First-principles data

trigonal LuBaIO6 [P312, No. 149] by r2SCAN → calculated min. direct gap 2.97 eV, calculated Eg (with SOC) 2.78 eV
Ga2O3/In2O3-doped ZnO glass (13.7 mol% Ga2O3 and 10.6 mol% In2O3) by r2SCAN (remark: a learned potential made the glass) → DC dielectric constant 12.282